First-principles data

When ordered Sr0.5Ca0.5O [R-3m, no. 166] (-1% (0001) biaxial strain) is calculated with TASK, the directional harmonic mean hole mass ⟨1/mh*⟩⁻¹ is 0.998 m0.
We ran HSE06 + spin-orbit coupling on holes in KScH2As2O8 [C2/c] (remark: The holes are so heavy that they may hop rather than move in bands, which the calculation assumes) and found that its Seebeck coefficient at 900 K and a carrier concentration of 1e+18 cm⁻³ is 880 uV/K, its Seebeck coefficient at 900 K and a carrier concentration of 1e+19 cm⁻³ is 681 uV/K, its Seebeck coefficient at 900 K and a carrier concentration of 1e+20 cm⁻³ is 483 uV/K and its Seebeck coefficient at 900 K and a carrier concentration of 1e+21 cm⁻³ is 285 uV/K.
When SnPdLa2 [Amm2, no. 38] is calculated with DFT (r2SCAN), the formation energy from the elements is -0.8 eV/atom.
When Zr3PtSr4O12 [P-1, no. 2] is calculated with hybrid DFT (HSE06), the calculated band gap is 3.4 eV.